Simulation summary

compound; symmetry; theory; result
Pt2S3; Cmmm; r²SCAN+D4; "conventional cell volume 366.4 Å³; number of formula units Z 4"
Ti6PtNi6Ga16; Fm-3m; PBE; "conventional cell volume (Z = 4) 1708 Å³; volume per atom 14.72 Å³"
Tc3Ni9Ga3Al; P4/mmm; r2SCAN; "conventional cell volume 192.3 Å³; number of atoms in the cell 16"
wurtzite-derived MgGeN2; -; r²SCAN+D3(BJ)-ATM; "conventional cell volume (16 atoms) 186.4 Å³; volume per atom 11.65 Å³"
PdAsH; Imma; PBEsol; "conventional cell volume (12 atoms) 152.6 Å³; volume per atom 12.72 Å³"
hexagonal Li3Sb; P63/mmc; PBEsol; "conventional cell volume 154.2 Å³; number of formula units Z 2"
As2TeSe2; C2/m; r2SCAN; "conventional cell volume 552.4 Å³; number of atoms in the cell 20"
Sc6PAs5; C2/m; r2SCAN; "conventional cell volume 485.3 Å³; number of atoms in the cell 24"
rutile WO2; P4_2/mnm; PBEsol; "conventional cell volume 66.08 Å³; number of formula units Z 2"
LiCo2S2O2; Cm; PBEsol; "conventional cell volume (28 atoms) 326.8 Å³; volume per atom 11.67 Å³"
Mg2PBr; P-6m2; PBEsol; "conventional cell volume (4 atoms) 96.99 Å³; volume per atom 24.25 Å³"
Th3P2N2; R-3m; r2SCAN; "conventional cell volume (hexagonal axes) 454.6 Å³; number of atoms in the cell 21; volume per atom 21.65 Å³"
TaCoAgAl; F-43m; LDA; "conventional cell volume 228.5 Å³; number of formula units Z 4"
Rb3(OH)3·2H2O; P1; r²SCAN+rVV10; "conventional cell volume 180.8 Å³; number of atoms in the cell 15"
Ag2GeSSe2; Imm2; HSEsol; "conventional cell volume (Z = 2) 282.1 Å³; volume per atom 23.51 Å³"
hcp Hf; P63/mmc; rVV10; "conventional cell volume (2 atoms) 45.34 Å³; volume per atom 22.67 Å³"
Nb3Mo2WRu3Ni3; P-1; HSE06; "conventional cell volume 169.1 Å³; number of formula units Z 1"
Au2Pb5; R-3m; PBEsol; "conventional cell volume (hexagonal axes) 596.6 Å³; number of atoms in the cell 21"
MgLaZn; P-62m; r2SCAN; "conventional cell volume (Z = 3) 227.3 Å³; volume per atom 25.26 Å³"
TiWC; P3m1; PBE; conventional cell volume (3 atoms) 37.68 Å³
CaYIr4; F-43m; r2SCAN; conventional cell volume (Z = 4) 427.3 Å³
Ac2TiSeS4; P21; r²SCAN+rVV10; "conventional cell volume 383.2 Å³; number of atoms in the cell 16; volume per atom 23.95 Å³"
ScCd2Zn; Fm-3m; LDA; conventional cell volume (Z = 4) 284.2 Å³
Cs3NaS2; P2_1/m; r²SCAN+rVV10; "conventional cell volume 405.5 Å³; number of atoms in the cell 12"
CsTlCu2Br4; I222; LDA; "conventional cell volume 458.0 Å³; number of formula units Z 2; volume per atom 28.63 Å³"
NiFeTh3N5; C2/m; r²SCAN+rVV10; "conventional cell volume 545.2 Å³; number of atoms in the cell 40"
cubic perovskite KZnF3; Pm-3m; PBE; "conventional cell volume 70.56 Å³; number of formula units Z 1; volume per atom 14.11 Å³"
Fe2AlSi2; P-3m1; optB86b-vdW; "conventional cell volume 62.18 Å³; number of atoms in the cell 5"
Cs3K2CuSb2; C2/m; HSE06; conventional cell volume (Z = 2) 654.5 Å³
NbZrCN; R3m; rVV10; "conventional cell volume (hexagonal axes) 144.6 Å³; number of formula units Z 3"
Y4BiSb3; Pm-3m; r2SCAN; "conventional cell volume 242.7 Å³; number of atoms in the cell 8"
inverse spinel CuFe2O4; Imma; revPBE; "conventional cell volume (Z = 4) 307.2 Å³; volume per atom 10.97 Å³"